DFT results

* Pt8Ag (P-31m), (0001) surface: r2SCAN work function 5.73 eV